We ran r2SCAN+rVV10 on Ag(111) on a PtCoO2(11−20) substrate and found that its ideal work of separation is 1.81 J/m^2, its Wad (capped at 2γ_metal) is 1.81 J/m^2, its equilibrium contact angle is 62 deg and its separation between the metal and substrate slabs is 2.17 Å.

We ran r2SCAN+rVV10 on Fm-3m LiF(100) on P-4m2 AlGaAs2(001) [zincblende (100)] and found that its ideal work of separation is 0.347 J/m^2, its minimum interfacial distance is 2.20 Å and its interface dipole (ID) is -1.58 eV.

We ran r2SCAN+rVV10 on P-6m2 MoP(10-10) on Pmn2_1 Ag3PS4(010) (remark: this method failed a lab check: work of separation) and found that its ideal work of separation is 0.501 J/m^2.

We ran r2SCAN+rVV10 on I41/amd YSi2(103) on C2/m AlNbO4(001) (remark: this method failed a lab check: work of separation) and found that its ideal work of separation is 0.45 J/m^2.

We ran r2SCAN+rVV10 on Pm-3m MgPd(111) on I4/mmm TaNi2(110) and found that its ideal work of separation is 3.43 J/m^2, its minimum interfacial distance is 2.44 Å and its contact potential across the interface is -0.49 eV.

We ran r2SCAN+rVV10 on Fm-3m NaBr(100) on Cmcm BaZnOS(010) and found that its ideal work of separation is 0.280 J/m^2, its minimum interfacial distance is 2.84 Å and its interface dipole (ID) is -0.691 eV.

When R-3m Sb2Te3(0001) on P4_2/n Ag4SiO4(101) is calculated with r2SCAN+rVV10, the ideal work of separation is 0.758 J/m^2, the minimum interfacial distance is 2.68 Å and the interface dipole (ID) is -0.494 eV.

We ran r2SCAN+rVV10 on P-43m Cu3VS4(110) on R-3c LaAlO3(10-14) and found that its ideal work of separation is 1.03 J/m^2 and its minimum interfacial distance is 1.93 Å.

We ran r2SCAN+rVV10 on P6_3/mmc Be(10-10) on I-42d CuBS2(110) (remark: this method failed a lab check: work of separation) and found that its ideal work of separation is 1.10 J/m^2.

We ran r2SCAN+rVV10 on Pm-3m MgAg(111) on P6_3/mmc WS2(0001) (remark: this method failed a lab check: work of separation) and found that its ideal work of separation is 0.59 J/m^2.

When P42/mbc PdSe(001) on F-43m InP(100) is calculated with r2SCAN+rVV10, the ideal work of separation is 1.31 J/m^2, the minimum interfacial distance is 2.25 Å and the interface dipole (ID) is 0.776 eV.

When Fd-3m Ge(111) on P63/mmc Zr2N2S(0001) is calculated with r2SCAN+rVV10, the ideal work of separation is 0.98 J/m^2, the minimum interfacial distance is 2.00 Å and the interface dipole (ID) is 0.14 eV.